Simulation summary

Formula	Space group	Method	Calculated least direct gap by G0W0 with spin-orbit coupling [eV]	Calculated excess of the least direct gap over the band gap by G0W0 with spin-orbit coupling [eV]
YScSe₃ (yttrium scandium selenide)	Pnma	G₀W₀@r²SCAN (with r²SCAN's spin-orbit coupling added)	2.73	0.21